With r2SCAN+rVV10, we obtain for MnPt2Te6 in C2/m a cell volume (Z = 2) of 488.5 Å³.
Calculations on Ag11F72NaV12 in C2/m with r²SCAN yield a volume of the conventional unit cell of 2797 Å³ and a number of formula units Z of 2.
With r²SCAN, we obtain for O64SbZr31 in I-4m2 a unit cell volume (Z = 4) of 4355 Å³.
With PET-OMat-S (machine-learned potential), we obtain for NbCoAl2 in I-4m2 a conventional cell volume (8 atoms) of 117.1 Å³.
With r²SCAN, we obtain for Zr2Ti2N3 in C2/m a unit cell volume (14 atoms) of 172.4 Å³ and a volume per atom of 12.31 Å³.
With GGA-PBE, we obtain for C3Ge2Si6Sn in Cm a unit cell volume (Z = 2) of 404.8 Å³.
Calculations on lithium fluorosilicate in R3 with HSE06 yield a unit-cell volume (hexagonal axes, Z = 3) of 277.3 Å³.
Calculations on N2ThU in I41/amd with r²SCAN yield a unit cell volume (Z = 4) of 259.0 Å³.
With r²SCAN, we obtain for B14La3Ni2 in I4/mmm a conventional cell volume (38 atoms) of 408.5 Å³ and a volume per atom of 10.75 Å³.
Calculations on BaLaPb in I4/mmm with r²SCAN yield a conventional cell volume of 494.0 Å³ and a number of formula units Z of 4.
Calculations on cubic zinc(II) selenide with PET-OMAD-S+D3(BJ) (machine-learned potential) yield a unit-cell volume (8 atoms) of 173.3 Å³.
With GGA-PBEsol, we obtain for HfZrNb2O8 in C222 a cell volume of 323.6 Å³, a number of formula units Z of 2 and a volume per atom of 13.48 Å³.
Calculations on Ge6K in Cmcm with HSE06 yield a cell volume (28 atoms) of 650.5 Å³ and a volume per atom of 23.23 Å³.
With r²SCAN, we obtain for TaNbSiGe in Pmm2 a volume of the unit cell of 65.68 Å³ and a number of formula units Z of 1.
With r2SCAN+rVV10, we obtain for CdCl4Li2 in Cm a volume of the conventional unit cell of 304.1 Å³ and a number of atoms in the cell of 14.
With HSE06, we obtain for BaBi2Zn2 in Fmmm a volume of the unit cell (20 atoms) of 572.2 Å³.
Calculations on In2Ga3BSb6 in Pmm2 with r²SCAN yield a cell volume of 346.6 Å³ and a number of atoms in the cell of 12.
Calculations on Co6Fe5In in Immm with r²SCAN yield a unit cell volume of 288.7 Å³ and a number of formula units Z of 2.
Calculations on O6PbSnZr2 in P4/mmm with MACE-MPA-0 (machine-learned potential) yield a cell volume (Z = 1) of 147.8 Å³.
Calculations on Li2S4SiSr in I-42m with r2SCANh yield a volume of the unit cell of 327.4 Å³ and a number of formula units Z of 2.
Calculations on CoTa7 in Im-3m with vdW-DF-C09 yield a unit-cell volume of 267.6 Å³ and a number of atoms in the cell of 16.
Calculations on C2FeNb4 in Cmcm with r²SCAN yield a unit-cell volume (Z = 4) of 379.1 Å³.
Calculations on CdGa2HfN4 in R3m with r2SCAN+rVV10 yield a cell volume (hexagonal axes) of 297.8 Å³ and a number of formula units Z of 3.
Calculations on Ac3Br3Ga in Pm-3m with r2SCAN+rVV10 yield a unit cell volume (7 atoms) of 254.9 Å³.
With r²SCAN, we obtain for Bi2Ca in Cmcm a unit cell volume (12 atoms) of 374.2 Å³.
Calculations on Cs2AuI in Fm-3m with SCAN+rVV10 yield a cell volume (16 atoms) of 685.3 Å³.
Calculations on KO3Ru in P21/m with r²SCAN yield a cell volume of 142.1 Å³ and a number of formula units Z of 2.
Calculations on BaSb2Sn2 in R-3m with r²SCAN yield a cell volume V (hexagonal axes) of 521.7 Å³ and a number of atoms in the cell of 15.
Calculations on AlAs3In2 in I4/mmm with PET-MAD-S 1.6 (machine-learned potential) yield a unit cell volume of 257.1 Å³ and a number of atoms in the cell of 12.
Calculations on Sb2Sc3Se in Immm with r2SCAN+SOC yield a unit cell volume of 285.1 Å³, a number of atoms in the cell of 12 and a volume per atom of 23.76 Å³.
With r2SCAN+D4, we obtain for silicon carbide in P3m1 a unit cell volume (Z = 3) of 64.02 Å³ and a volume per atom of 10.67 Å³.
With GGA-PBEsol, we obtain for CdLi4P2 in R-3m a unit-cell volume (hexagonal axes, Z = 3) of 391.8 Å³ and a volume per atom of 18.66 Å³.